Computed values

Formula, Space group, Case, Functional, Remark, Result
VULiO₆, #2, -, r²SCAN, -, principal EFG component Vzz at the Li site 0.111 ×10²¹ V/m²; (Vxx − Vyy)/Vzz at the Li site 0.21; magnitude of e²qQ/h at the Li site 0.108 MHz; highest NQR transition frequency for Li 0.054 MHz; principal EFG component Vzz at the V site 2.14 ×10²¹ V/m²; (Vxx − Vyy)/Vzz at the V site 0.32
TlH₅P₂O₈, #15, n-type carriers, HSE06 + spin-orbit coupling, -, maximum S²σ/τ at 300 K 6.6 ×10¹⁰ W/(m K² s); maximum S²σ/τ at 600 K 8.6 ×10¹⁰ W/(m K² s); maximum S²σ/τ at 900 K 7.8 ×10¹⁰ W/(m K² s)
Ba2Ga3Al4Ge, P-4m2, +3% biaxial strain in the (001) plane, r²SCAN+SOC, doubtful, ΔE vs. the undeformed cell 13.40 meV per atom
ZnCu₂SiTe₂S₂, #5, "antisite sulfur on the tellurium sublattice, at the chemical potential limit most favorable to the defect", r²SCAN with HSE06 band edges, -, defect formation energy with EF halfway between the VBM and CBM 0.16 eV
SnGe₄, #160, -, GFN1-xTB (tight binding), without LO-TO splitting, ω_max(Γ) 247 cm^-1
Ga₄PdSc₅, #123, -, GGA-PBEsol, -, volume 18 Å³/atom
TlCuSb2S4, Cmcm, -, r²SCAN, -, dNN(Cu–S) 2.26 Å; dNN(Sb–S) 2.72 Å; dNN(Tl–S) 3.15 Å
Ta2NbGa, P4/mmm, -, r²SCAN, -, C11 279 GPa; C12 159 GPa; C13 122 GPa; C33 322 GPa; C44 81.0 GPa; C66 97.9 GPa
Ba2Rh5Ge4, Fmmm, -, r²SCAN, -, ΔHf -0.7 eV/atom
VTiSe₂I₂, #44, -, r²SCAN+rVV10, -, principal EFG component Vzz at the Ti site 2.91 ×10²¹ V/m²; (Vxx − Vyy)/Vzz at the Ti site 0.54; magnitude of e²qQ/h at the Ti site 17.4 MHz; highest NQR transition frequency for Ti 3.62 MHz; principal EFG component Vzz at the V site 3.00 ×10²¹ V/m²; (Vxx − Vyy)/Vzz at the V site 0.94
YZrFe6B4, Pmmm, -, r²SCAN + spin-orbit coupling, -, yttrium orbital moment m_orb for S ∥ a -0.004 μB
MgCaSrP₂, #36, 600 K, r²SCAN+rVV10, -, third- to second-order force ratio F3/F2 in percent at classical thermal displacements 23; percentage of the inverse lifetime of heat-carrying phonons due to four-phonon collisions 9; percentage of lattice thermal conductivity from wave-like tunnelling 13